r2SCAN meta-GGA gives a (111)-oriented surface of Pd₆ZnBi (P4/mmm) a workfunction of 4.59 eV.

HSE06+D3 gives bismuth(III) selenide (Pnma) a net magnetic moment μ of 0.00 μB/atom.

r2SCAN shifted to the HSE06 gap with spin–orbit coupling gives RbBiBe₂F₈ (R32) a refractive index at 589 nm (E ⊥ c) of 1.52 and an index of refraction for c-polarized light (589 nm) of 1.53.

DFT (PBEsol) gives FrCdCl₃ (Pm-3m) (strained +0.75% in shear between [110] and [001]) a minimum optical phonon frequency ω_min at the Γ point (imaginary modes negative) of 45.24 cm-1, an average ε_∞ of 3.695 and a static refractive index n(0) averaged over directions of 1.922.